DFT results

Task: estimate the r²SCAN result for amorphous Zr73Hf27 oxynitride with 49% N (remark: a learned potential made the glass).
Answer: static dielectric constant 28.731